orthorhombic LaCuO₃ [Pbcm, no. 57] was studied in r2SCAN meta-GGA, where its electron Frohlich coupling equals 2.96, its electron polaron binding equals 143 meV and its mean longitudinal polar phonon equals 46 meV. Within r2SCAN meta-GGA, BaAg2MgV2O8 [P-3] is found to have an electron Frohlich coupling of 8.05, a hole Frohlich coupling of 7.08 and a mean longitudinal polar phonon of 35 meV. cubic PoO₂ [Fm-3m, no. 225] was studied in r2SCAN meta-GGA, where its electron Frohlich coupling equals 1.12, its electron polaron binding equals 73 meV, its electron polaron mass equals 0.40 m_e, its hole Frohlich coupling equals 2.01, its hole polaron binding equals 133 meV and its hole polaron mass equals 1.6 m_e. Within r2SCAN meta-GGA, orthorhombic KSbF₄ [Pmmn, no. 59] is found to have an electron Frohlich coupling of 15.8, a hole Frohlich coupling of 15.2 and a mean longitudinal polar phonon of 40 meV. LaBiO3 [R3c] was studied in r2SCAN meta-GGA, where its electron Frohlich coupling equals 2.76, its electron polaron binding equals 175 meV, its electron polaron mass equals 2.5 m_e, its hole Frohlich coupling equals 4.23, its hole polaron binding equals 275 meV and its hole polaron mass equals 9.7 m_e. monoclinic TaSb₃O₈ [Pc, no. 7] was studied in r2SCAN meta-GGA, where its electron Frohlich coupling equals 2.03, its electron polaron binding equals 130 meV, its electron polaron mass equals 0.88 m_e and its mean longitudinal polar phonon equals 63 meV. monoclinic SrZrGeO₅ [C2/c, no. 15] was studied in r2SCAN meta-GGA, where its electron Frohlich coupling equals 2.62, its electron polaron binding equals 164 meV, its electron polaron mass equals 0.93 m_e, its hole Frohlich coupling equals 5.02, its hole polaron binding equals 332 meV and its mean longitudinal polar phonon equals 60 meV. chalcopyrite NaPN₂ was studied in r2SCAN meta-GGA, where its electron Frohlich coupling equals 1.93, its electron polaron binding equals 174 meV, its electron polaron mass equals 1.3 m_e and its mean longitudinal polar phonon equals 86 meV. Al2Sn2S5 [Pna21] was studied in r2SCAN meta-GGA, where its electron Frohlich coupling equals 2.13, its electron polaron binding equals 56 meV, its hole Frohlich coupling equals 1.96, its hole polaron binding equals 52 meV and its hole polaron mass equals 0.99 m_e. Within r2SCAN meta-GGA, orthorhombic Mg₂GeO₄ [Pnma, no. 62] is found to have an electron Frohlich coupling of 1.67, an electron polaron binding of 136 meV, an electron polaron mass of 0.55 m_e, a hole Frohlich coupling of 4.13, a hole polaron binding of 349 meV and a hole polaron mass of 8.5 m_e. Within r2SCAN meta-GGA, orthorhombic Zn₃BeO₄ [Pmn2₁, no. 31] is found to have an electron Frohlich coupling of 1.06, an electron polaron binding of 84 meV, an electron polaron mass of 0.36 m_e, a hole Frohlich coupling of 2.69, a hole polaron binding of 216 meV and a hole polaron mass of 3.4 m_e. orthorhombic LaGaO₃ [Pnma, no. 62] was studied in r2SCAN meta-GGA, where its electron Frohlich coupling equals 1.77, its electron polaron binding equals 122 meV, its electron polaron mass equals 0.66 m_e and its mean longitudinal polar phonon equals 67 meV. hexagonal AlTe [P6₃/mmc, no. 194] was studied in r2SCAN+rVV10 and r2SCAN, where its electron Frohlich coupling equals 0.292, its electron polaron binding equals 10 meV, its electron polaron mass equals 0.47 m_e, its hole Frohlich coupling equals 0.355, its hole polaron binding equals 13 meV and its hole polaron mass equals 0.43 m_e. rhombohedral BiMgO₃ [R-3, no. 148] was studied in r2SCAN meta-GGA, where its electron Frohlich coupling equals 1.70, its electron polaron binding equals 94 meV, its electron polaron mass equals 0.99 m_e, its hole Frohlich coupling equals 2.91, its hole polaron binding equals 164 meV and its hole polaron mass equals 4.0 m_e. Within r2SCAN meta-GGA, BaAl2O(BO3)2 [R32] is found to have an electron Frohlich coupling of 3.14, an electron polaron binding of 177 meV, an electron polaron mass of 1.1 m_e, a hole Frohlich coupling of 13.0 and a mean longitudinal polar phonon of 54 meV. Within r2SCAN+rVV10 and r2SCAN, triclinic ZnV₂O₂F₈ [P-1, no. 2] is found to have an electron Frohlich coupling of 14.4 and a mean longitudinal polar phonon of 52 meV.